crystal, space group, method, net magnetic moment [μB/formula unit]
Sn4FeMg, I422, DFT-PBEsol, 1.85
Na7Ca2Pd, P4/nmm, DFT-r2SCAN, 0.00
Co2PdAuGe2, Amm2, DFT-r2SCAN, 0.00
As4Se4, P21/c, DFT-r2SCAN, 0.00